First-principles data

V$_3$SiN (Cmcm, no. 63) by r2SCAN -> G 119 GPa, Young's modulus 307 GPa
CuMnO$_2$(OH)$_2$ (Pm, no. 6) by r²SCAN+rVV10 -> G 70 GPa, Young's modulus 178 GPa